| Crystal | Symmetry | System | Theory | High-frequency dielectric constant used as input to AMSET |
|---|---|---|---|---|
| InGaTe2 | Cm | - | perturbation theory (r2SCAN) | 9.0 |
| SnHfTe₄ | Cmc2₁, #36 | - | perturbation theory (r2SCAN) | 12.7 |
| Zn₃Se₂S | Cc, #9 | - | perturbation theory (r2SCAN) | 6.1 |
| NiNaIO₆ | P312, #149 | - | perturbation theory (r2SCAN+U) | 4.8 |
| α-GeTe | R3m | temperature: 900, bands: hse06, carriers: electrons, doping: 19 | perturbation theory (r2SCAN) | 36.9 |
| ordered GaSb₀.₅P₀.₅ | I4̄2d, #122 | temperature: 600, bands: hse06, carriers: electrons, doping: 19 | perturbation theory (r2SCAN) | 12.1 |
| ordered SnSe₀.₇₅S₀.₂₅ | Pm, #6 | temperature: 600, bands: hse06, carriers: holes, doping: 19 | perturbation theory (r2SCAN) | 14.4 |
| ZnAg₂SiTe₄ | I4̄2m, #121 | temperature: 600, bands: hse06, carriers: electrons, doping: 19 | perturbation theory (r2SCAN) | 9.8 |
| ZnMg₂S₃ | Cmc2₁, #36 | temperature: 600, bands: hse06, carriers: electrons, doping: 19 | perturbation theory (r2SCAN) | 4.2 |